Calculated properties

Mn5Si (Cmmm, #65), external pressure of 8 GPa by PBEsol+SOC => net spin moment 0.48 μB/atom
AlBa2BiO6 (Fm-3m, #225) by RPA@r2SCAN => heat of formation -2.49 eV per atom
Ca(N3)2·2H2O (P21/c) by r2SCAN+rVV10 => number of electrons in occupied 2p states per O atom 5.1, occupied O 2p band centre relative to the VBM -4.83 eV, number of electrons in occupied 2p states per N atom 3.3, occupied N 2p band centre relative to the VBM -4.31 eV, number of electrons in occupied 1s states per H atom 0.4, occupied H 1s band centre relative to the VBM -8.01 eV
Ba3S5V (Pnma, #62) by r2SCAN+rVV10 and HSE06 => total (electronic + ionic) dielectric constant 13.6